1. LuCuS2 (P-421m): PBEsol volume of the conventional unit cell 149.9 Å³, number of formula units Z 2
2. SrC2N2Te2 (C2/c): PET-OMAD-S (machine-learned potential) volume of the conventional unit cell 644.5 Å³, number of formula units Z 4, volume per atom 23.02 Å³
3. LiEuPSe4 (Ama2): HSE06 volume of the conventional unit cell (28 atoms) 744.2 Å³, volume per atom 26.58 Å³
4. Zn2VN3 (zinc vanadium nitride) (Cmc21): r2SCAN volume of the conventional unit cell (Z = 4) 275.0 Å³
5. CsCeCdSe3 (cesium cerium cadmium selenide) (Cmcm): optB88-vdW volume of the conventional unit cell 794.6 Å³, number of formula units Z 4
6. Zr3TiF15 (zirconium titanium fluoride) (C2/c): r2SCAN+U volume of the conventional unit cell 922.6 Å³, number of formula units Z 4
7. AgHgAl2O4 (silver mercury aluminum oxide) (P-6m2): SevenNet-l3i5 (machine-learned potential) volume of the conventional unit cell (Z = 1) 96.14 Å³
8. Sr2Ca2As2O (I4/mmm): r2SCAN volume of the conventional unit cell 343.8 Å³, number of atoms in the cell 14